First-principles data

DFT (r2SCAN) predicts that CaGaPd2 (R-3m, no. 166) has a ρλ figure of merit along the worst transport axis of 18.7 ×10⁻¹⁶ Ω m².
DFT (r2SCAN) predicts that Ca2LaMg2 (Cmcm, no. 63) has a Ca 3d partial density of states at the Fermi level per eV per Ca atom of 0.63, a La 5d partial density of states at the Fermi level per eV per La atom of 1.31 and a La 4f partial density of states at the Fermi level per eV per La atom of 0.12.